{"compound": "IrLuTe", "space_group": "F-43m", "method": "PBE", "unit cell volume [Å³]": 273.6, "number of formula units Z": 4, "volume per atom [Å³]": 22.80}
{"compound": "B1 strontium monoselenide", "method": "PBE", "unit cell volume [Å³]": 250.2, "number of formula units Z": 4}
{"compound": "SbVO4", "space_group": "I4_1/a", "method": "r2SCAN", "volume of the unit cell (Z = 4) [Å³]": 286.2}
{"compound": "BaGe2O4", "space_group": "Pnma", "method": "r2SCAN", "conventional cell volume [Å³]": 488.0, "number of formula units Z": 4}
{"compound": "Al4NiMn", "space_group": "I4_1/amd", "method": "r2SCAN", "unit-cell volume (24 atoms) [Å³]": 314.6}
{"compound": "Zn2TeS", "space_group": "I-42d", "method": "r2SCAN", "unit cell volume [Å³]": 379.0, "number of formula units Z": 4, "volume per atom [Å³]": 23.69}
{"compound": "zinc-blende CdTe", "space_group": "F-43m", "method": "PBE+D3", "cell volume V (Z = 4) [Å³]": 282.4}
{"compound": "WMoLu2N6", "space_group": "R3", "method": "SevenNet-0 (machine-learned potential)", "conventional cell volume (hexagonal axes) [Å³]": 376.4, "number of formula units Z": 3, "volume per atom [Å³]": 12.55}
{"compound": "GaPt3", "space_group": "I-4", "method": "r2SCAN", "volume of the conventional unit cell (Z = 8) [Å³]": 488.6}
{"compound": "Al9Cu4Pt2", "space_group": "P-3m1", "method": "SevenNet-0 (machine-learned potential)", "cell volume V [Å³]": 231.3, "number of atoms in the cell": 15}
{"compound": "RuNi3Si2", "space_group": "P-3m1", "method": "PBE", "cell volume (Z = 1) [Å³]": 69.32, "volume per atom [Å³]": 11.55}
{"compound": "Ag2Nb", "space_group": "P6/mmm", "method": "PBEsol", "unit cell volume [Å³]": 49.99, "number of formula units Z": 1}